Fe8Mo3Hf [P3m1] | r²SCAN | hafnium 5d density of states at the Fermi energy per eV per hafnium atom 0.45 | molybdenum 4d density of states at the Fermi energy per eV per molybdenum atom 0.87 | iron 3d density of states at the Fermi energy per eV per iron atom 0.47
Au3GeSb2 [I4/mmm] | r²SCAN | gold 5d density of states at the Fermi energy per eV per gold atom 0.12 | germanium 4s density of states at the Fermi energy per eV per germanium atom 0.050 | germanium 4p density of states at the Fermi energy per eV per germanium atom 0.53 | antimony 5s density of states at the Fermi energy per eV per antimony atom 0.036 | antimony 5p density of states at the Fermi energy per eV per antimony atom 0.67
Ga2AgCu2 [Cmmm] | r²SCAN | copper 3d density of states at the Fermi energy per eV per copper atom 0.084 | silver 4d density of states at the Fermi energy per eV per silver atom 0.038 | gallium 4s density of states at the Fermi energy per eV per gallium atom 0.077 | gallium 4p density of states at the Fermi energy per eV per gallium atom 0.31
Ga3Y7N2 [Cmmm] | r²SCAN | yttrium 4d density of states at the Fermi energy per eV per yttrium atom 0.49 | gallium 4s density of states at the Fermi energy per eV per gallium atom 0.009 | gallium 4p density of states at the Fermi energy per eV per gallium atom 0.16 | nitrogen 2p density of states at the Fermi energy per eV per nitrogen atom 0.019